DFT results

1. Pt1 Rh1 Sn2 Sr1 (P4/nmm): r²SCAN calculated electronic band gap Eg with SOC included 0.00 eV
2. As1 La2 Pt8 (Amm2): r²SCAN calculated electronic band gap Eg with SOC included 0.00 eV
3. Cs3CePa3Se8 (R-3m): r2SCAN+rVV10 calculated electronic band gap Eg with SOC included 0.00 eV
4. Mo13 Ta3 (Amm2): r²SCAN calculated electronic band gap Eg with SOC included 0.00 eV